DFT results

* LaTaN$_2$O (space group #69), +0.5% biaxial strain in the (100) plane: r²SCAN strain-induced change in total energy 0.942 meV/atom, average in-plane normal stress (+ tensile, − compressive) 2.542 GPa